When Ba2VO4 in I4/mmm is calculated with PET-OMat-S (machine-learned potential), the unit cell volume is 221.4 Å³ and the number of atoms in the cell is 14.

We ran r2SCAN+D3(BJ) on Li2KF3 in I4/mmm and found that its unit cell volume is 133.3 Å³, its number of atoms in the cell is 12 and its volume per atom is 11.11 Å³.